DFT results

TiNiCu2O4 (space group C2/c)
functional: r²SCAN+U
volume of the unit cell: 358.1 Å³
number of formula units Z: 4

β-SbO2 (space group C2/c)
functional: PBEsol
volume of the conventional unit cell: 308.5 Å³
number of atoms in the cell: 24

Ta2CN (space group P63/mmc)
functional: r2SCAN
volume of the conventional unit cell: 88.80 Å³
number of formula units Z: 2

Al2Ti (space group Pmmn)
functional: PBEsol
cell volume V (Z = 2): 97.56 Å³

Al8Cu2PtIr (space group P422)
functional: PBE
unit-cell volume (Z = 1): 186.4 Å³

TiAsSeS (space group P-3m1)
functional: r2SCAN
cell volume V: 183.4 Å³
number of formula units Z: 2

Pb3CdTe4 (space group Pm-3m)
functional: PET-OMAD-S (machine-learned potential)
unit cell volume (Z = 1): 256.0 Å³

MgHg3SSe2Te (space group Cm)
functional: HSE06
volume of the unit cell: 466.9 Å³
number of atoms in the cell: 16

Au2LaSi2 (space group I4/mmm)
functional: vdW-DF-cx
volume of the unit cell (10 atoms): 192.2 Å³

rock-salt HfC (space group Fm-3m)
functional: HSE06
volume of the unit cell (8 atoms): 99.92 Å³

B1 AgBr
functional: GFN1-xTB (tight binding)
volume of the unit cell (Z = 4): 201.1 Å³

CsCl-type PdLu (space group Pm-3m)
functional: rev-vdW-DF2
conventional cell volume: 39.84 Å³
number of formula units Z: 1

Ga4ZnLiCo6 (space group I4/mmm)
functional: LDA
unit cell volume (24 atoms): 263.9 Å³

Hf2Ta3Rh (space group R-3m)
functional: PBEsol
unit cell volume (hexagonal axes): 334.1 Å³
number of atoms in the cell: 18

TaZrN (space group P4/nmm)
functional: PBEsol
unit-cell volume (6 atoms): 84.98 Å³

CrV7C4O4 (space group Cm)
functional: PBEsol
unit cell volume: 286.4 Å³
number of atoms in the cell: 32
volume per atom: 8.950 Å³